First-principles data

## NaMg4Os2H13 (P63/mmc, #194)
r2SCAN results
effective mass of electrons in the (001) plane: 0.94 m₀
effective electron mass in the c direction: 0.96 m₀

## CaCoN (P4/mmm, #123)
r2SCAN results
effective mass of electrons in the (001) plane: 0.33 m₀
effective electron mass in the c direction: 1.5 m₀

## AgTa(PO4)2 (C2/m)
r2SCAN results
effective mass of electrons along the crystallographic b axis: 0.71 m₀
effective mass of conduction electrons along a direction inclined 3° to the reciprocal lattice vector a*: 2.2 m₀
electron effective mass at 3° from the c axis: 9.6 m₀

## Ca2OBrF (C2/m)
r2SCAN results
effective mass of electrons at an angle of 8° to the crystallographic a axis: 0.44 m₀
effective mass of electrons along the crystallographic b axis: 0.45 m₀
conduction-band effective mass at 8° from the normal to the (001) plane: 0.51 m₀

## RbAcGeO4 (P21/m, #11)
r2SCAN results
conduction-band effective mass at 12° from the normal to the (001) plane: 0.44 m₀
me* perpendicular to that axis: 0.43 m₀

## Sr3AtO7 (Cm, #8)
r2SCAN results
conduction-band effective mass at 18° from the normal to the (001) plane: 0.50 m₀
effective mass of electrons along the crystallographic b axis: 0.67 m₀
effective mass of electrons at an angle of 18° to the crystallographic a axis: 0.78 m₀

## MnF5 (Pbcm)
r2SCAN+U+rVV10 results
effective electron mass in the c direction: 10 m₀
electron effective mass along a: 25 m₀
effective mass of electrons along the crystallographic b axis: 41 m₀

## Sr3CoPtO6 (C2/c)
r2SCAN+U results
conduction-band effective mass at 11° from the normal to the (001) plane: 1.7 m₀
effective mass of electrons at an angle of 11° to the crystallographic a axis: 12 m₀
effective mass of electrons along the crystallographic b axis: 16 m₀

## Zn2TeS (P-4m2, #115)
r2SCAN results
effective mass of electrons in the (001) plane: 0.19 m₀
effective electron mass in the c direction: 0.17 m₀

## C12H21NO (P-1, #2)
r2SCAN+rVV10 results
me* at 2° from [1−10]: 2.0 m₀
me* at 11° from [110]: 3.1 m₀

## K3NaTl4Br8 (R-3m, #166)
r2SCAN+rVV10 results
effective mass of electrons in the (001) plane: 0.39 m₀
effective electron mass in the c direction: 0.64 m₀

## LaNiPuO6 (P-31c, #163)
r2SCAN+U results
effective mass of electrons in the (001) plane: 32 m₀